Computed values

r2SCAN meta-GGA run on Rh2CeNa3Se6 (C2/m) finished: distance to the convex hull = 78 meV atom⁻¹, cohesive energy per atom = 3.92 eV atom⁻¹, density of states at the Fermi level = 0.31 per eV per atom, bare electronic specific heat coefficient γ = 8.6 mJ/(mol K²), theoretical density = 5.48 g/cm³